Calculated properties

r²SCAN with HSE06 band edges predicts that the V_Al defect in Ag2InAlO4 (P-3m1) (remark: further charges may be stable) has a (-1/+1) thermodynamic transition level above the valence band edge of 0.40 eV, a (-1/+1) thermodynamic transition level below the conduction band edge of 1.64 eV, a (-3/-2) thermodynamic transition level above the valence band edge of 1.40 eV and a (-3/-2) thermodynamic transition level below the conduction band edge of 0.65 eV.

r²SCAN+rVV10 with HSE06 band edges gives Mg on Tb's site in Tb2SiCl2 (P-3m1) (remark: 4f levels left out) a (-1/0) thermodynamic transition level above the valence band edge of 0.03 eV and a (-1/0) thermodynamic transition level below the conduction band edge of 0.16 eV.

r²SCAN with HSE06 band edges gives Sn vacancy in Zn2SnSiP4 (I-4) (remark: further charges may be stable) a (+1/+2) thermodynamic transition level above the valence band edge of 0.50 eV, a (+1/+2) thermodynamic transition level below the conduction band edge of 1.45 eV, a (0/+1) thermodynamic transition level above the valence band edge of 0.85 eV, a (0/+1) thermodynamic transition level below the conduction band edge of 1.09 eV, a (-3/0) thermodynamic transition level above the valence band edge of 1.58 eV and a (-3/0) thermodynamic transition level below the conduction band edge of 0.37 eV.

HSE06 hybrid DFT gives the Sc_Mg defect in dimagnesium carbide (Fm-3m) a (0/+1) thermodynamic transition level above the valence band edge of 1.38 eV and a (0/+1) thermodynamic transition level below the conduction band edge of 0.02 eV.

HSE06 hybrid DFT gives the Hf_Si–Zr_Si pair in alpha-quartz silica (P3221) a (0/+1) thermodynamic transition level above the valence band edge of 0.67 eV, a (0/+1) thermodynamic transition level below the conduction band edge of 7.11 eV, a (-1/0) thermodynamic transition level above the valence band edge of 7.01 eV and a (-1/0) thermodynamic transition level below the conduction band edge of 0.77 eV.

r²SCAN with HSE06 band edges predicts that the K_Ba defect in Ba3(BO3)As (P63/mmc) (Wyckoff position 4f (1/3, 2/3, 0.6)) (remark: further charges may be stable) has a (-1/0) thermodynamic transition level above the valence band edge of 0.29 eV and a (-1/0) thermodynamic transition level below the conduction band edge of 2.00 eV.

HSE06 hybrid DFT predicts that the V_Si defect in La3CuSiS7 (P63) (remark: further charges may be stable) has a (0/+2) thermodynamic transition level above the valence band edge of 0.98 eV, a (0/+2) thermodynamic transition level below the conduction band edge of 1.69 eV, a (-2/0) thermodynamic transition level above the valence band edge of 1.46 eV, a (-2/0) thermodynamic transition level below the conduction band edge of 1.22 eV, a (-4/-2) thermodynamic transition level above the valence band edge of 2.06 eV and a (-4/-2) thermodynamic transition level below the conduction band edge of 0.61 eV.

PBE0 predicts that Mg on Hf's site next to W on Hf's site in HfZrO4 (Pc) (an ordered alloy) (remark: some electrons of Mg_Hf–W_Hf(-5) may be the host's own; Mg_Hf–W_Hf(-5) may not be converged) has a (-5/-3) thermodynamic transition level above the valence band edge of 5.68 eV.

r²SCAN with HSE06 band edges predicts that the Al_Si defect in MgSi2B12 (Pnma) (multiplicity 4, Wyckoff letter c, fractional position 0.08, 0.25, 0.87) has a (-1/0) thermodynamic transition level above the valence band edge of 1.26 eV and a (-1/0) thermodynamic transition level below the conduction band edge of 1.38 eV.

HSE06 hybrid DFT predicts that the V_Zn defect in ecandrewsite (zinc metatitanate) (remark: further charges may be stable) has a (+2/+3) thermodynamic transition level above the valence band edge of 1.07 eV, a (+2/+3) thermodynamic transition level below the conduction band edge of 3.81 eV, a (-2/+2) thermodynamic transition level above the valence band edge of 1.23 eV and a (-2/+2) thermodynamic transition level below the conduction band edge of 3.65 eV.

r²SCAN with HSE06 band edges predicts that the N_O defect in Ag6W3O8(TeO3)4 (C2/c) (site (0.23, 0.41, 0.45), multiplicity 8, Wyckoff letter f) has a (-1/0) thermodynamic transition level above the valence band edge of 0.95 eV and a (-1/0) thermodynamic transition level below the conduction band edge of 2.93 eV.

PBE0 gives the C_O–F_i pair in c-indium oxide (remark: C_O–F_i(+3) can rearrange into a lower defect; C_O–F_i(+3) may not be converged; C_O–F_i(+2) can rearrange into a lower defect) a (+2/+3) thermodynamic transition level above the valence band edge of 2.63 eV.

r2SCAN meta-GGA gives the Zn_Si–Si_i pair in diamond cubic silicon (Fd-3m) (remark: Zn_Si–Si_i(+2) has rearranged away from the named sites; Zn_Si–Si_i(+1) has rearranged away from the named sites) a (+1/+2) thermodynamic transition level above the valence band edge of 0.02 eV.

r²SCAN with HSE06 band edges predicts that the Mn_Zn defect in barium zincate (P3121) has a (+2/+3) thermodynamic transition level above the valence band edge of 0.95 eV, a (+2/+3) thermodynamic transition level below the conduction band edge of 2.99 eV, a (+1/+2) thermodynamic transition level above the valence band edge of 1.34 eV, a (+1/+2) thermodynamic transition level below the conduction band edge of 2.60 eV, a (0/+1) thermodynamic transition level above the valence band edge of 2.18 eV and a (0/+1) thermodynamic transition level below the conduction band edge of 1.76 eV.

r²SCAN+rVV10 with HSE06 band edges predicts that V on Al's site in K3AlAs2 (P-1) (site 2i at 0.17 0.11 0.51) has a (+1/+2) thermodynamic transition level above the valence band edge of 0.34 eV, a (+1/+2) thermodynamic transition level below the conduction band edge of 0.81 eV, a (0/+1) thermodynamic transition level above the valence band edge of 0.88 eV and a (0/+1) thermodynamic transition level below the conduction band edge of 0.27 eV.

r²SCAN with HSE06 band edges gives the Al_Zr defect in Sr4Zr3TiO12 (P-1) (1b site (0, 0, 0.5)) (remark: further charges may be stable) a (-1/0) thermodynamic transition level above the valence band edge of 1.00 eV and a (-1/0) thermodynamic transition level below the conduction band edge of 3.24 eV.

r²SCAN+rVV10 with HSE06 band edges predicts that the O_i defect in CuAsO4 (C2/m) has a (0/+1) thermodynamic transition level above the valence band edge of 1.35 eV and a (0/+1) thermodynamic transition level below the conduction band edge of 0.80 eV.

HSE06 hybrid DFT predicts that the Pb_Bi defect in Bi10O12(SeO4)3 (C2) (multiplicity 4, Wyckoff letter c, fractional position 0.24, 0.5, 0.82) (remark: further charges may be stable) has a (-1/+2) thermodynamic transition level above the valence band edge of 1.03 eV and a (-1/+2) thermodynamic transition level below the conduction band edge of 2.88 eV.

HSE06 hybrid DFT predicts that Cu on Mg's site in MgSO4 (Cmcm) has a (0/+1) thermodynamic transition level above the valence band edge of 0.04 eV, a (0/+1) thermodynamic transition level below the conduction band edge of 7.75 eV, a (-1/0) thermodynamic transition level above the valence band edge of 3.97 eV and a (-1/0) thermodynamic transition level below the conduction band edge of 3.82 eV.

HSE06 hybrid DFT gives the O_i defect in Y2OS2 (P21/c) a (0/+2) thermodynamic transition level above the valence band edge of 0.43 eV, a (0/+2) thermodynamic transition level below the conduction band edge of 3.15 eV, a (-2/0) thermodynamic transition level above the valence band edge of 1.88 eV and a (-2/0) thermodynamic transition level below the conduction band edge of 1.70 eV.

HSE06 hybrid DFT gives F on Se's site in Mg2TeSe (P3m1) a (-1/+1) thermodynamic transition level above the valence band edge of 2.31 eV and a (-1/+1) thermodynamic transition level below the conduction band edge of 0.35 eV.

DD-RSH-CAM gives Mg on In's site in chalcopyrite InGaP2 (I-42d) a (-1/0) thermodynamic transition level above the valence band edge of 0.04 eV and a (-1/0) thermodynamic transition level below the conduction band edge of 1.99 eV.

r²SCAN with HSE06 band edges gives the N_O defect in Ca5Ge3O11 (P-1) (2i Wyckoff site with reduced coordinates (0.37, 0.34, 0.42)) a (0/+1) thermodynamic transition level above the valence band edge of 0.01 eV, a (0/+1) thermodynamic transition level below the conduction band edge of 5.18 eV, a (-1/0) thermodynamic transition level above the valence band edge of 1.60 eV and a (-1/0) thermodynamic transition level below the conduction band edge of 3.59 eV.

r²SCAN with HSE06 band edges gives the O_Br defect in BiCdS2Br (C2/m) a (-1/+1) thermodynamic transition level above the valence band edge of 0.94 eV and a (-1/+1) thermodynamic transition level below the conduction band edge of 1.64 eV.